Computed values

Crystal  Symmetry  Case  Theory  Remark  Result
Co3 F8 Ni1  P1, no. 1  -  r2SCAN+U  -  stiffness matrix element C45 -0.9 GPa; stiffness matrix element C46 -0.3 GPa; stiffness matrix element C56 4.0 GPa
MgZn3Se4  I-42m  interstitial Zn, in the growth that favours it most  r2SCAN with HSE06 band edges  further charges may be stable  E_f(q = +2, EF = E_VBM) -1.19 eV; E_f(q = +1, EF = E_VBM) 0.95 eV; E_f(q = 0, EF = E_VBM) 3.21 eV
Mo5 Nb1  C2/m, no. 12  -  GGA-PBEsol  -  bulk modulus B0 264 GPa
P4/mmm TiAl(110) on Pnnm RuSb2(010)  -  -  r2SCAN+rVV10  this method failed a lab check: work of separation  ideal work of separation 2.06 J/m^2
Ba1 K2 Nb2 O7  I4/mmm, no. 139  -  r²SCAN  -  dNN(Nb–O) 1.83 Å; dNN(K–O) 2.73 Å; dNN(Ba–O) 2.85 Å
As1 Mn1 O8 Y2  I-4m2, no. 119  -  r2SCAN+U and HSE06  signs depend on the cell's orientation  piezoelectric matrix element d15 (strain-charge form) -1.4 pC/N; piezoelectric matrix element d31 (strain-charge form) 2.6 pC/N
Pt1 Se2 Zr6  P-62m, no. 189  -  r²SCAN  -  L* 81; a* value -2; b* 4; metric chroma C*ab 5
Be3WN4  Pmn21  -  HSE  -  computed Eg^dir 4.54 eV; computed band gap with SOC 4.13 eV; density 6.27 g/cm^3; E_hull (compound itself excluded from the hull) 47 meV/atom
strontium orthostannate  P4_2/ncm, no. 138  at T = 300 K  r²SCAN  -  phonon frequency at which cumulative κ_lat reaches 50% of the total 72 cm-1; phonon frequency at which cumulative κ_lat reaches 90% of the total 354 cm-1
Br6 Mo1 Na1 Tl1  P-31c, no. 163  -  r2SCAN+U+rVV10  -  magnetization M 0.00 Bohr magnetons per atom
Br1 Cl7 Mn3  P3m1, no. 156  -  r2SCAN+U+rVV10  -  Mn-site Vzz -1.12 ×10²¹ V/m²; asymmetry parameter η of the Mn EFG tensor 0.20; magnitude of the Mn quadrupole coupling constant 8.93 MHz; max. NQR freq. (Mn) 2.66 MHz; Br-site Vzz -2.86 ×10²¹ V/m²; asymmetry parameter η of the Br EFG tensor 0.00
Cu1 Ir1 Mg1 Sn1  F-43m, no. 216  -  r²SCAN  -  ωp 6.82 eV; rms electron group velocity at EF 8.58 ×10⁵ m/s; product of electrical resistivity ρ and carrier mean free path λ 9.32 ×10⁻¹⁶ Ω m²
B6 Nb2 Y1  P6/mmm, no. 191  -  r²SCAN  -  Y 4d contribution to N(EF) in states per eV per Y atom 0.21; Nb 4d contribution to N(EF) in states per eV per Nb atom 0.68; B 2p contribution to N(EF) in states per eV per B atom 0.078
Ba4 O12 Pu3 U1  P-1, no. 2  -  r2SCAN+U  -  cell volume per atom 17.1 Å3/atom
Fm-3m Fe3Al(100) on Pbam PbZrO3(001)  -  -  r2SCAN+rVV10  -  shortest distance across the interface 1.91 Å; interface dipole potential 0.88 eV
ThSb  Pm-3m  -  r²SCAN  the magnetic order is undecided  magnetization M 0.35 Bohr magnetons per atom
Au4 Cu2 Li3  C2/m, no. 12  -  WC  doubtful: it includes the strain energy of another functional's geometry  formation enthalpy -0.32 eV per atom
Ca1 In1 Pt1  P-62m, no. 189  -  r²SCAN  -  g(EF) 0.47 per eV per atom
Ag1 Br6 Na1 Ti1  P312, no. 149  -  r2SCAN+rVV10  -  magnitude of the Br quadrupole coupling constant 132 MHz; max. NQR freq. (Br) 71.4 MHz
W3S2Se2Te2  P3m1  P3m1 order with 4% unlike pairs  evGW0@PBEsol  -  computed band gap 0.75 eV
Cl2 Co1 O3 Sb2  P-1, no. 2  -  r2SCAN+U+rVV10  -  magnetization M 0.00 Bohr magnetons per atom
a-As0.18P0.09Te0.21Se0.52  -  -  r2SCAN+rVV10  a learned potential made the glass  specific heat capacity in the harmonic approximation at 100 K 0.211 J/(g K); specific heat capacity in the harmonic approximation at 150 K 0.247 J/(g K); specific heat capacity in the harmonic approximation at 200 K 0.265 J/(g K); specific heat capacity in the harmonic approximation at 250 K 0.275 J/(g K); specific heat capacity in the harmonic approximation at room temperature 0.281 J/(g K); specific heat capacity in the harmonic approximation at 400 K 0.287 J/(g K)
Cu3MnSe4  P-43m  -  r²SCAN  -  Cu-site Vzz -1.44 ×10²¹ V/m²; asymmetry parameter η of the Cu EFG tensor 0.00; magnitude of the Cu quadrupole coupling constant 7.68 MHz; max. NQR freq. (Cu) 3.84 MHz; Mn-site Vzz 0.00 ×10²¹ V/m²; Se-site Vzz 4.97 ×10²¹ V/m²
ordered Ga0.25Al0.75N  R3m, no. 160  under 4 GPa pressure  r²SCAN  -  unit cell dimension a 3.093 Å; unit-cell edge length c 30.32 Å; density 4.098 g/cm^3; average distance from each atom to its closest neighbor 1.883 Å; distance from aluminum to the closest atom in its first coordination shell 1.869 Å; longest Al bond length in the first coordination shell 1.890 Å